1. L12 triiron aluminide: r2SCAN volume 12 A^3/atom
2. tetragonal NaMnScF6 (sodium manganese scandium fluoride) in P42nm, no. 102: HSE06 highest Mn on-site moment magnitude within atom-centered spheres 4.28 μ_B
3. Ti2InN in P63/mmc: r2SCAN r2SCAN square-wire resistivity ρ (w = 8 nm, T = 300 K, any SOC correction included) 54.0 micro-ohm cm, Drude scattering time τ at 300 K 12.6 fs, phonon contribution to the resistivity at 77 K from Ziman's formula with the r2SCAN functional and any spin-orbit coupling (SOC) correction 2.90 micro-ohm cm, r2SCAN plasma frequency 3.40 eV, temperature coefficient of the phonon-limited resistivity at 300 K (r2SCAN, with any spin-orbit correction) 0.424 % per K, ρ_max/ρ_min over directions (r2SCAN, SOC-corrected where applicable) 1.09
4. tetragonal Ca1 N4 O1 Y4 in I4/m, no. 87: r2SCAN crystallographic density D_x 5.33 g/cm3, atomization energy per atom 6.23 eV atom⁻¹
5. monoclinic BaPbBe2F8 (barium lead beryllium fluoride) in C2/m, no. 12: r2SCAN shifted to the HSE06 gap refractive index n (λ → ∞) 1.52, ε_∞ 2.31, n(589 nm) 1.53, birefringence Δn at long wavelengths 0.027, birefringence value (Δn) at λ = 589 nm 0.027, V-number 61
6. orthorhombic Fe4 Ge1 P3 Sr2 in Amm2, no. 38: r2SCAN (remark: the crystal is unstable) energy released in the reaction with solid sulfur 4.48 eV per S atom
7. triclinic Al1 P1 S3 Se1 in P1, no. 1, As replacing S (As_S) (site 2 of 3), on 1 of 18 sublattice sites: PBEsol substitution energy 2.0 eV
8. MgAg2Ga2 in R-3m: r2SCAN absorption cross section per unit volume of a small sphere in water from 400 to 700 nm 8.0 μm²/μm³, absorption cross section per unit volume of a small sphere in water from 700 to 1350 nm 3.7 μm²/μm³
9. cubic W3Cr intermetallic in Fm-3m, no. 225: PBEsol+DMFT largest lasting magnetic moment of any d shell in the paramagnetic regime 0.169 μ_B, largest instantaneous d-shell magnetic moment 1.900 μ_B, m*/m_band 1.116
10. BOS in P1: r2SCAN+rVV10 shifted to the HSE06 gap calculated blueshift of the absorption onset from the bandgap 1.11 eV, absorption threshold for vertical transitions at α = 10 μm⁻¹ 3.31 eV, direct absorption coefficient at 589 nm 0.00 per μm, ideal solar cell efficiency for a 0.5 μm thick absorber with direct absorption only 1.4 %
11. tetragonal iron indium selenide (FeIn2Se4) in I-42m, no. 121: r2SCAN+rVV10 maximum local magnetic moment 3.33 μ_B, saturation magnetisation μ_0M_s 0.00 T, E(lowest non-FM order) − E(FM) -11.4 meV per magnetic atom
12. monoclinic KGa2PaBr8 (potassium gallium protactinium bromide) in P2/m, no. 10: r2SCAN+rVV10 5f orbital population per Pa atom (occupied states) 1.6, centroid of the occupied Pa 5f PDOS (E_VBM = 0) -2.51 eV, 4p orbital population per Br atom (occupied states) 5.2, centroid of the occupied Br 4p PDOS (E_VBM = 0) -2.73 eV